Ce$_{3}$Th$_{2}$O$_{9}$ in Cm was studied in r2SCAN+U, where its calculated band gap equals 0.00 eV.
KZn(O2)Cl3 in P21/c was studied in r2SCAN+rVV10, where its calculated band gap equals 2.95 eV.
LiI$_{2}$ in P$\bar{1}$ was studied in r2SCAN50, where its calculated band gap equals 4.16 eV.
SrTiF$_{5}$ in C2/c (at 4.5 GPa) was studied in GW (G0W0 from r2SCAN), where its calculated band gap equals 3.93 eV.
Within HSE06, SrSeF in Immm is found to have a calculated band gap of 0.52 eV.
Rh$_{2}$PtGe in Cmcm was studied in HSE06, where its calculated band gap equals 0.00 eV.
KNa2POS3 in Cm (+3% biaxial strain in the (001) plane) was studied in revM06, where its calculated band gap equals 5.83 eV.
the AuO (001) surface in C2/c (10.2 Å thin film) was studied in HSE06, where its calculated band gap equals 0.00 eV.
Within HSE06, TlAuSnS$_{3}$ in P2$_{1}$/m is found to have a calculated band gap of 1.33 eV.
Within HSE06, LiAgCu$_{2}$Cl$_{4}$ in I$\bar{4}$2m is found to have a calculated band gap of 2.85 eV.
Within HSE06, GaIr$_{2}$O$_{6}$ in P321 is found to have a calculated band gap of 0.00 eV.
Within HSE06, Mg$_{2}$Hf$_{2}$Zr in I4/mmm is found to have a calculated band gap of 0.00 eV.
Zr$_{2}$CI$_{2}$ in P$\bar{3}$m1 was studied in r2SCAN+rVV10, where its calculated band gap equals 0.00 eV.
Within r²SCAN, B2 WMo in Pm-3m is found to have a calculated band gap of 0.00 eV.
(SF3)(BF4) in P213 was studied in HSE06, where its calculated band gap equals 7.69 eV.
Pb$_{2}$Zn$_{3}$S$_{2}$Se$_{3}$ in R3m was studied in HSE06, where its calculated band gap equals 0.93 eV.
Within r2SCAN+U+rVV10, Na$_{3}$Li$_{3}$MnI$_{8}$ in R$\bar{3}$m is found to have a calculated band gap of 3.62 eV.
TiCoNi in I4mm (at 7.5 GPa) was studied in PBEsol+DMFT, where its calculated band gap equals 0.00 eV.
Within r2SCAN+rVV10, Na3TaP2 in Ibam is found to have a calculated band gap of 0.10 eV.
Within r²SCAN, TiGeSi in Cmcm is found to have a calculated band gap of 0.00 eV.
Within GW (G0W0 from PBE), YGa$_{4}$AlN$_{6}$ in P3m1 is found to have a calculated band gap of 2.99 eV.
Sn2S3Se in Ima2 (-3% biaxial strain in the (001) plane, other dimensions held) was studied in GLLB-SC, where its calculated band gap equals 1.37 eV.
Within HSE06, KNaV$_{2}$Mo$_{2}$O$_{12}$ in P1 is found to have a calculated band gap of 2.96 eV.
BaHfTeSe2 in Pnma was studied in HSE06, where its calculated band gap equals 0.99 eV.
Within HISS, Tl$_{2}$ZrF$_{6}$ in P$\bar{3}$m1 is found to have a calculated band gap of 6.43 eV.
Within HLE17, Ga$_{2}$Al$_{3}$AsSb$_{4}$ in Cm ([010] axis strained uniaxially by +1%) is found to have a calculated band gap of 0.67 eV.
Within HSE06, a random substitutional alloy of Cu$_{2}$CdSiSe$_{3.583}$S$_{0.417}$ in Pmn2$_{1}$ is found to have a calculated band gap of 1.65 eV.
AlSiTe3 in C2/m (+1.5% biaxial strain in the (001) plane, other dimensions held) was studied in evGW@r2SCAN, where its calculated band gap equals 1.94 eV.
Within r2SCAN+rVV10, Ag6BiBr12 in R-3 is found to have a calculated band gap of 0.00 eV.
Ba$_{2}$PbS$_{3}$ in P$\bar{3}$m1 was studied in r2SCAN+D3(BJ), where its calculated band gap equals 2.41 eV.
Within HSEsol, Li$_{2}$SrBr$_{4}$ in P4$_{1}$22 is found to have a calculated band gap of 5.75 eV.
Within r2SCAN+rVV10, Tl3Nd2SmSe6 in C2/m (remark: 4f levels left out) is found to have a calculated band gap of 1.34 eV.